- non-crystalline Si0.68P0.17Al0.15O2.01: r2SCAN+rVV10 (remark: a learned potential made the glass; the cells have voids) high-frequency dielectric constant ε∞ 2.19, relative permittivity εr (static) 4.02
- Yb2MgOsO6 (ytterbium magnesium osmium oxide) (R-3): r²SCAN distance to the convex hull 50 meV per atom, cohesive energy Ec 5.71 eV per atom, mass density 9.39 g/cm^3, formation energy E_f calculated with spin–orbit coupling (SOC) -2.636 eV per atom
- Zr-Co-Ni compound Zr3CoNi (C2/m): r²SCAN absolute value of the nuclear quadrupole coupling constant of nickel 8.51 MHz, highest Ni NQR frequency 4.27 MHz
- Cd2P6O17 (P21/c), S on O's site, site 4e at 0.45 0.64 0.58: HSE06 (remark: By its imaginary polar vibration the perfect crystal would distort at 0 K, and these numbers are for the undistorted form) transition level (2+/0) above Ev 1.36 eV, transition level (2+/0) below Ec 5.09 eV
- Al3LiGeSb2 (Imm2): HSEsol ΔHf -0.3 eV per atom
- AlB2-type ZrB2 (P6/mmm), -1% uniaxial strain along [1-100]: HSE06 average DOS within approximately ±0.2 eV of the Fermi level 0.081 states/eV per atom, E_strain 1.916 meV per atom, σ_uniaxial (tensile > 0) -6.051 GPa
- indium phosphide (InP), N_P-N_P pair: r²SCAN E_bind (positive if bound) for N_P× + N_P× → (N_P-N_P)× -0.12 eV
- Ru2EuGeAs (I4mm): r²SCAN ε′(633 nm) 6.1, imaginary part of the dielectric function at 633 nm 15
- Sc2TiC3 (scandium titanium carbide) (P-3m1): MACE-MPA-0 (machine-learned potential) (remark: without LO-TO splitting) ω_max(Γ) 578 1/cm
- beta-hafnium oxide phosphate: r²SCAN bulk-to-shear modulus ratio 2.34, longitudinal sound velocity vL 6.93 km/s, vt 3.61 km/s, average sound velocity 4.04 km/s, TD 511 K, minimum lattice thermal conductivity 1.4 W/mK
- Sr3CuPtO6 (C2/c), at 600 K: r²SCAN cubic anharmonicity of the forces at classical thermal amplitudes as a percentage of the harmonic term 22, percent of heat-carrying phonon scattering due to four-phonon processes 9, coherences' conductivity κC as a percentage of total lattice thermal conductivity 18
- InCu2SeS2 (Cc): HSE06 average DOS within approximately ±0.4 eV of the Fermi level 0.373 states/eV per atom
- Ba2AuAs (Fm-3m): vdW-DF (remark: without LO-TO splitting) ω_max(Γ) 98 1/cm
- Mn5Co6Ru (Cmmm): r²SCAN plasma energy ħω_p 3.28 eV, root mean square (RMS) electron velocity on the Fermi surface 2.63 ×10⁵ m/s, figure of merit ρ0λ 13.6 ×10⁻¹⁶ Ω m², minimum plasma energy ħω_p 3.17 eV, largest principal plasma frequency 3.44 eV, product of resistivity and electron mean free path along the most favourable axis 12.2 ×10⁻¹⁶ Ω m²
- TlCaTiCl6 (thallium calcium titanium chloride) (C2/c): r2SCAN+U+rVV10 ΔHf -2.0 eV per atom
- La-Y-Mg compound LaY2Mg (P4/mmm): r²SCAN mean Bader basin volume V_Bader of La 37.0 Å3, mean Bader basin volume V_Bader of Y 28.8 Å3, mean Bader basin volume V_Bader of Mg 32.4 Å3